Calculated properties

Formula & Space group & Case & Functional & Electronic DOS in a window of about ±0.2 eV centered on the Fermi energy [states/eV per atom] & Strain energy per atom [meV/atom] & Mean biaxial stress (tension positive) [GPa] \\
\hline
delta′-Ti2N & I41/amd & +2.25% biaxial strain in the (110) plane, other dimensions held & PBEsol & 0.415 & 15.06 & 8.522 \\